DFT results

PET-OMat-S (machine-learned potential) run on ZnGa2SnN4 in I-42m finished: volume of the unit cell (16 atoms) = 204.9 Å³, volume per atom = 12.81 Å³
r2SCAN run on orthorhombic Ge3SiC in Ima2 finished: unit-cell volume (20 atoms) = 358.2 Å³